Simulation summary

HSE06 predicts that PtSn4S10 (P-3m1) has a computed band gap E_g of 1.38 eV.

r2SCAN gives Zn5Te4S (Imm2) (remark: signs depend on the cell's orientation) a frequency-doubling coefficient d32 of 44.0 pm/V, a frequency-doubling coefficient d31 of -37.1 pm/V and a frequency-doubling coefficient d33 of 3.12 pm/V.

r2SCAN+rVV10 predicts that CsYCdTe3 (Cmcm) (at 300 K) has a frequency at which the normalised accumulated lattice thermal conductivity reaches 50% of 33 cm⁻¹ and a frequency at which the normalised accumulated lattice thermal conductivity reaches 90% of 105 cm⁻¹.

r2SCAN predicts that orthorhombic BaCa2PdO5 (#71) (remark: has imaginary modes; may be too low, without LO-TO splitting) has a phonon cut-off frequency ν_max of 834 cm⁻¹.

r2SCAN+rVV10 gives monoclinic Rb2BaCaBr6 (#14) an average Bader volume of Rb of 29.7 Å³, an average Bader volume of Ba of 27.9 Å³, an average Bader volume of Ca of 13.7 Å³ and an average Bader volume of Br of 45.2 Å³.

r2SCAN predicts that cubic Cu3B7O13Cl has a nearest-neighbour B–O distance of 1.42 angstrom, a nearest-neighbour Cu–O distance of 1.99 angstrom and a nearest-neighbour Cu–Cl distance of 2.98 angstrom.

r2SCAN gives orthorhombic YOF (#62) a dimensionless Fröhlich coupling strength for electrons of 6.63, a Fröhlich coupling constant α for holes of 5.73 and an average ħω_LO of 67 meV.

r2SCAN predicts that Ba2Pd4AgSb3 (P-4m2) has a plasma frequency of 3.88 eV, a root-mean-square Fermi velocity of 5.35 ×10⁵ m/s, a resistivity–mean free path product (ρλ) of 18.6 ×10⁻¹⁶ Ω m², a smallest intraband plasma frequency of 2.95 eV, a highest plasma frequency ω_p in any direction of 4.27 eV and a resistivity–mean free path product along the best axis of 15.1 ×10⁻¹⁶ Ω m².

r2SCAN gives the Sr_Zr-Ca_Zr complex in baddeleyite (ZrO2) a metastable (3-/4-) transition level above the valence band of 1.13 eV.

r2SCAN gives monoclinic Mn2AgAu6 (#12) a Mn-site V_zz of 1.11 ×10²¹ V/m², a (V_xx − V_yy)/V_zz at the Mn site of 0.17, an unsigned quadrupole coupling constant (QCC) of Mn of 8.89 MHz, a highest pure quadrupole resonance frequency of manganese of 2.65 MHz, an Ag-site V_zz of -4.67 ×10²¹ V/m² and a (V_xx − V_yy)/V_zz at the Ag site of 0.48.

PBE0 gives rock-salt YbSe an orientation-averaged shear modulus G of 36.6 GPa, an isotropic modulus of elasticity E of 88.2 GPa, a ν (polycrystalline) of 0.203, an elastic stiffness coefficient c11 of 120 GPa, an elastic stiffness coefficient c12 of 14.5 GPa and an elastic stiffness coefficient c13 of 14.5 GPa.

r2SCAN gives hexagonal HfNi6Si4 (#187) a second-order elastic constant C11 of 302 GPa, a second-order elastic constant C12 of 162 GPa, a second-order elastic constant C13 of 152 GPa, a second-order elastic constant C33 of 329 GPa and a second-order elastic constant C44 of 100 GPa.

r2SCAN predicts that monoclinic UNp5S6 (#12) has a formation enthalpy of -2.02 eV per atom.

r2SCAN gives orthorhombic LaPdAl2 (#63) a hyperbolic spectral bandwidth Δ(ħω) of 0.00 eV and a mean ε2 over 800–2500 nm (interband only, no Drude term) of 32.

r2SCAN predicts that the 121Sb Mössbauer spectrum of YMgRh4Sb2 (R-3m) has a Sb Mössbauer isomer shift with respect to InSb of 2.85 mm/s, an electric quadrupole interaction parameter eQV_zz for antimony of -5.52 mm/s, a Sb-site V_zz of 12.6 ×10²¹ V/m² and a (V_xx − V_yy)/V_zz at the Sb site of 0.00.

r2SCAN gives Y5PtGa2 (Pbam) an absorption cross section per particle volume (C_abs/V) for a small sphere immersed in water, 400 to 700 nm of 22 μm²/μm³ and an absorption cross section per particle volume (C_abs/V) for a small sphere immersed in water, 700 to 1350 nm of 5.8 μm²/μm³.